[r²SCAN] Fe7Ga intermetallic (I4/mmm): NN Fe–Fe separation = 2.46 Å, shortest Fe–Ga bond length = 2.51 Å
[r²SCAN] Pr2Ni5B4 (praseodymium nickel boride) (C2/m): NN B–B separation = 1.68 Å, shortest Ni–B bond length = 2.02 Å, shortest Pr–B bond length = 2.88 Å